r²SCAN+rVV10 predicts that boron subphosphide (space group R3̄m, #166) has a unit cell volume (hexagonal axes) of 365.0 Å³ and a number of formula units Z of 6.

r2SCAN meta-GGA gives Hf₃Fe₂Zn₃ (space group P6̄2m, #189) a volume of the conventional unit cell of 132.3 Å³ and a number of atoms in the cell of 8.

r²SCAN+rVV10 predicts that CrIrTe (space group Amm2, #38) has a unit cell volume (12 atoms) of 246.8 Å³.

r2SCAN meta-GGA gives Mg3B2N4 (space group Immm) a volume of the conventional unit cell (18 atoms) of 182.0 Å³.